Simulation summary

## Ba2YbTaO6 (space group Fm-3m)
B3LYP results
spin contribution to the Yb magnetic moment: 0.98 μ_B